First-principles data

Compound & Space group & System & Functional & Lowest optical phonon at the zone centre (negative if imaginary) [cm⁻¹] \\
\hline
MgTaCo2 & P4/mmm & +1.6% biaxial strain in the (001) plane, other dimensions held & PET-OMat-S (machine-learned potential) & 137.5 \\